Simulation summary

* NbAu₄Zn₃ (space group P4/mmm): r²SCAN Au–Zn nearest-neighbor distance 2.73 angstrom, Nb–Au nearest-neighbor distance 2.89 angstrom
* marcasite ferrous disulfide (space group Pnnm), CB electrons: HSE06 + SOC (PF/τ)_max (300 K) 8.1 ×10¹⁰ W/(m K² s)